formula & space group & system & theory & calculated band gap [eV] \\
\hline
HfVPt$_2$ & Imma & - & HSE06 hybrid DFT & 0.00 \\
Cs4PaU3O12 & Im-3m & - & HSE06 hybrid DFT & 3.79 \\
Fr$_5$CuSb$_2$ & R-3m & - & r2SCAN+rVV10 & 0.73 \\
C$_6$H$_{10}$Cl$_4$N$_4$Pt & P-1 & - & optB88-vdW & 2.16 \\
HfTi$_2$SiO$_8$ & Pmmn & - & HSE06 hybrid DFT & 3.33 \\
Li$_3$AgH$_4$ & Pmn2$_1$ & - & HSE06 hybrid DFT & 3.56 \\
Ni$_2$IrCu & P4/mmm & - & HSE06 hybrid DFT & 0.00 \\
(H$_3$O)C$_2$O$_2$Cl$_2$F·5H$_2$O & P-1 & - & HSE06 hybrid DFT & 6.54 \\
CaPb$_2$BrCl$_5$ & Cm & - & HSE06 hybrid DFT & 4.81 \\
Ba$_9$SrTi$_{10}$O$_{30}$ & P4 & - & r2SCAN0 & 4.43 \\
KSbSe2 & P-1 & on the r2SCAN+rVV10 structure & HSE06 with spin-orbit coupling & 2.04 \\
KRhO$_3$ & R-3 & - & r2SCAN meta-GGA & 0.21 \\
TaSn$_3$S$_5$Te$_3$ & Pm & - & optB88-vdW & 0.00 \\
In$_2$Bi & I4/mmm & - & r2SCAN+rVV10 & 0.00 \\
MgGa$_2$SiN$_4$ & I-42m & pressure: 9 GPa & evGW0@r2SCAN & 5.11 \\
PdBi$_4$ & Im-3m & - & r2SCAN+rVV10 & 0.00 \\